| compound | system | observed | functional | electronic heat capacity coefficient γ [mJ/(mol K²)] |
|---|---|---|---|---|
| TiN | +2.4% shear deformation between [001] and [110] | unstrained TiN (B1, Fm-3m): Sommerfeld coefficient = 3.3 mJ/(mol K²) (low-temperature specific heat) | PBEsol+DMFT | 2.320 |